DFT results

formula & space group & method & result \\
\hline
Ag2AsBa2P & P-6m2, #187 & r2SCAN+rVV10 & Ba RMS displacement per axis at 0 K 0.039 Å; Ag RMS displacement per axis at 0 K 0.043 Å; As RMS displacement per axis at 0 K 0.045 Å; P RMS displacement per axis at 0 K 0.056 Å \\
MnTe3Y & P21/m, #11 & r2SCAN+rVV10 & Y RMS displacement per axis at 0 K 0.043 Å; Mn RMS displacement per axis at 0 K 0.050 Å; Te RMS displacement per axis at 0 K 0.041 Å \\
Al10O16Zn & R3m, #160 & r²SCAN & Zn RMS displacement per axis at 0 K 0.038 Å; Al RMS displacement per axis at 0 K 0.042 Å; O RMS displacement per axis at 0 K 0.049 Å \\
Ba & Im-3m & r²SCAN & Ba RMS displacement per axis at 0 K 0.053 Å \\
CaFeO2 & P-421m & r2SCAN+U & Ca RMS displacement per axis at 0 K 0.047 Å; Fe RMS displacement per axis at 0 K 0.042 Å; O RMS displacement per axis at 0 K 0.058 Å \\
FeB & Cmcm & r²SCAN & Fe RMS displacement per axis at 0 K 0.036 Å; B RMS displacement per axis at 0 K 0.054 Å \\
Ca6O8Ti & Fm-3m, #225 & r²SCAN & Ca RMS displacement per axis at 0 K 0.045 Å; Ti RMS displacement per axis at 0 K 0.039 Å; O RMS displacement per axis at 0 K 0.055 Å \\
BaS3 & Aea2 & r2SCAN+rVV10 & Ba RMS displacement per axis at 0 K 0.045 Å; S RMS displacement per axis at 0 K 0.063 Å \\
KLi6BiO6 & R-3m & r²SCAN & K RMS displacement per axis at 0 K 0.064 Å; Li RMS displacement per axis at 0 K 0.077 Å; Bi RMS displacement per axis at 0 K 0.027 Å; O RMS displacement per axis at 0 K 0.057 Å \\
S6Sc3Y & P21/m, #11 & r²SCAN & Y RMS displacement per axis at 0 K 0.039 Å; Sc RMS displacement per axis at 0 K 0.047 Å; S RMS displacement per axis at 0 K 0.050 Å \\
MnS3Zr & P21/m, #11 & r²SCAN & Mn RMS displacement per axis at 0 K 0.050 Å; Zr RMS displacement per axis at 0 K 0.036 Å; S RMS displacement per axis at 0 K 0.049 Å \\
Gd2MoO12Se3 & P-1, #2 & r²SCAN & Gd RMS displacement per axis at 0 K 0.032 Å; Mo RMS displacement per axis at 0 K 0.033 Å; Se RMS displacement per axis at 0 K 0.036 Å; O RMS displacement per axis at 0 K 0.059 Å \\
Ce(HCO2)3 & R3m & r2SCAN+U & Ce RMS displacement per axis at 0 K 0.034 Å; H RMS displacement per axis at 0 K 0.152 Å; C RMS displacement per axis at 0 K 0.065 Å; O RMS displacement per axis at 0 K 0.068 Å \\
La2O5Pd2 & P42/m, #84 & r²SCAN & La RMS displacement per axis at 0 K 0.032 Å; Pd RMS displacement per axis at 0 K 0.032 Å; O RMS displacement per axis at 0 K 0.054 Å \\
RbSeH & P21/m & r2SCAN+rVV10 & Rb RMS displacement per axis at 0 K 0.059 Å; H RMS displacement per axis at 0 K 0.200 Å; Se RMS displacement per axis at 0 K 0.060 Å \\
ilmenite CdTiO3 & R-3 & r²SCAN & Cd RMS displacement per axis at 0 K 0.037 Å; Ti RMS displacement per axis at 0 K 0.039 Å; O RMS displacement per axis at 0 K 0.056 Å \\